Calculated properties

Task: estimate the PBEsol result for W2Mo (Fmmm).
Answer: unit cell volume 187.3 Å³, number of formula units Z 4 and volume per atom 15.61 Å³

Q: What does PBE+U give for LiNiO4Pt (Pmc2_1)?
A: The conventional cell volume (14 atoms) is 146.6 Å³.

Q: What does PBEsol give for Br2Cl2CsY (R3m)?
A: The cell volume V (hexagonal axes) is 595.0 Å³ and the number of formula units Z is 3.

Task: estimate the r2SCAN result for Cr4Ta11 (P4_2/mnm).
Answer: volume of the unit cell 505.2 Å³, number of atoms in the cell 30 and volume per atom 16.84 Å³

Task: estimate the PBE result for Y2HgP2Br2 (R3m).
Answer: cell volume (hexagonal axes) 1273 Å³, number of atoms in the cell 42 and volume per atom 30.31 Å³

Q: What does r2SCAN give for Al4Ge6La4O13Si12 (Immm)?
A: The conventional cell volume is 2443 Å³ and the number of formula units Z is 4.

Q: What does GFN1-xTB (tight binding) give for Sn3SiGe (R3m)?
A: The unit-cell volume (hexagonal axes) is 872.9 Å³ and the number of formula units Z is 6.

Task: estimate the PET-MAD-S 1.6+D3(BJ) (machine-learned potential) result for InAt3 (C2/m).
Answer: unit cell volume (Z = 4) 642.9 Å³

Task: estimate the EAM (force field) result for Co3Pt2Ni3 (R3m).
Answer: volume of the conventional unit cell (hexagonal axes, Z = 3) 286.6 Å³

Q: What does PET-MAD-S 1.6 (machine-learned potential) give for AsGa6P3Sb2 (P3m1)?
A: The conventional cell volume is 280.6 Å³ and the number of formula units Z is 1.

Task: estimate the SCAN result for chalcopyrite AgGaTe2.
Answer: unit cell volume (16 atoms) 483.0 Å³ and volume per atom 30.19 Å³

Task: estimate the r2SCAN result for Bi4C3Sc10 (I4/mmm).
Answer: unit cell volume 686.1 Å³ and number of atoms in the cell 34

Task: estimate the PBEsol result for AlAs2Ga2Sb (P3m1).
Answer: unit cell volume (6 atoms) 148.0 Å³

Task: estimate the r2SCAN result for AgS2 (P2/c).
Answer: unit cell volume 251.3 Å³ and number of atoms in the cell 12

Q: What does r2SCAN give for OsSi2 (C2/m)?
A: The conventional cell volume (Z = 4) is 169.7 Å³ and the volume per atom is 14.14 Å³.

Q: What does EAM (force field) give for Pd (Fm-3m)?
A: The cell volume V is 58.88 Å³, the number of atoms in the cell is 4 and the volume per atom is 14.72 Å³.